{"formula": "BeCd₂O₃", "sg": "Imm2", "xc": "HSE06 hybrid DFT", "volume of the unit cell (Z = 2) [Å³]": 148.4, "volume per atom [Å³]": 12.37}
{"formula": "NaCl-type SnS", "xc": "DFT (PBE)", "volume of the unit cell (Z = 4) [Å³]": 203.5}
{"formula": "CdTeSe2", "sg": "C2/m", "xc": "DFT-LDA", "volume of the unit cell (Z = 2) [Å³]": 198.3, "volume per atom [Å³]": 24.79}
{"formula": "Cd₆Te₃S₂Se", "sg": "Cm", "xc": "PET-OMat-S (machine-learned potential)", "volume of the unit cell [Å³]": 758.2, "number of atoms in the cell": 24}
{"formula": "NaLaSn2O6", "sg": "P4/mmm", "xc": "MACE-MPA-0 (machine-learned potential)", "volume of the unit cell (Z = 1) [Å³]": 135.9}
{"formula": "C₁₈H₁₀Cl₂O₂S₂", "sg": "P2₁/c", "xc": "HSE06+D3", "volume of the unit cell (68 atoms) [Å³]": 780.2}
{"formula": "Ti₂Nb₃Co₄CuGe₅", "sg": "C2", "xc": "r2SCAN meta-GGA", "volume of the unit cell (Z = 2) [Å³]": 454.5}
{"formula": "HgAsOSe", "sg": "C2", "xc": "TM", "volume of the unit cell [Å³]": 329.3, "number of atoms in the cell": 16}